- ZnMg2O3 [#71]: rigid-ion Morse (force field) unit-cell volume (Z = 2) 112.4 Å³, volume per atom 9.367 Å³
- CaAu2Sn7 [I4/mmm]: PBEsol unit cell volume 511.6 Å³, number of atoms in the cell 20, volume per atom 25.58 Å³